Compound  Symmetry  Method  Result
VFe3Ni4 intermetallic  I4/mmm, no. 139  r²SCAN  mean Bader basin volume V_Bader of V 9.4 Å³; mean Bader basin volume V_Bader of Fe 11.0 Å³; mean Bader basin volume V_Bader of Ni 12.0 Å³
Ca2Pd4GeAs3  P-4m2, no. 115  r²SCAN  mean Bader basin volume V_Bader of Ca 14.0 Å³; mean Bader basin volume V_Bader of Pd 20.1 Å³; mean Bader basin volume V_Bader of Ge 18.3 Å³; mean Bader basin volume V_Bader of As 20.9 Å³